First-principles data

Rb3CrNp3Se8 (R-3m) / r2SCAN+rVV10 / nearest neighbours (Cr–Se): 2.67 Å / nearest neighbours (Np–Se): 2.89 Å / nearest neighbours (Rb–Se): 3.38 Å
CaLa2PdPt2Sn3 (Amm2, No. 38) / r²SCAN / nearest neighbours (Pd–Sn): 2.81 Å / nearest neighbours (Pt–Sn): 2.88 Å / nearest neighbours (La–Pt): 3.06 Å / nearest neighbours (Ca–Pd): 3.11 Å
RbK2AgO2 (Pnnm) / r²SCAN / nearest neighbours (Ag–O): 2.02 Å / nearest neighbours (K–O): 2.57 Å / nearest neighbours (Rb–O): 2.99 Å
Ca2InSbP (P21/m, No. 11) / r2SCAN+rVV10 / nearest neighbours (In–P): 2.57 Å / nearest neighbours (Ca–P): 2.90 Å / nearest neighbours (In–Sb): 3.14 Å
Sm2Zr2O7 (Fd-3m, No. 227) / r²SCAN / nearest neighbours (Zr–O): 2.09 Å / nearest neighbours (Sm–O): 2.30 Å
RaGd2PtO5 (P4/mbm) / r²SCAN / nearest neighbours (Pt–O): 2.02 Å / nearest neighbours (Gd–O): 2.27 Å / nearest neighbours (Ra–O): 2.97 Å
Ba(SCN)2 (C2/c, No. 15) / r²SCAN / nearest neighbours (C–N): 1.18 Å / nearest neighbours (C–S): 1.63 Å / nearest neighbours (Ba–N): 2.83 Å
CaZrPd6 (P4/mmm, No. 123) / r²SCAN / nearest neighbours (Pd–Pd): 2.79 Å / nearest neighbours (Zr–Pd): 2.79 Å / nearest neighbours (Ca–Pd): 2.86 Å
Rb2BaHg2S4 (C2/m, No. 12) / r2SCAN+rVV10 / nearest neighbours (Hg–S): 2.47 Å / nearest neighbours (Ba–S): 3.11 Å / nearest neighbours (Rb–S): 3.41 Å
RhPdP (P4/nmm, No. 129) / r²SCAN / nearest neighbours (Pd–P): 2.25 Å / nearest neighbours (Rh–P): 2.34 Å
CoTi3V2(PO4)6 (P1) / r2SCAN+U / nearest neighbours (P–O): 1.48 Å / nearest neighbours (Ti–O): 1.86 Å / nearest neighbours (Co–O): 1.99 Å / nearest neighbours (V–O): 2.15 Å
YAgAu4Al2 (R-3m) / r²SCAN / nearest neighbours (Au–Al): 2.65 Å / nearest neighbours (Ag–Au): 2.82 Å / nearest neighbours (Y–Au): 3.03 Å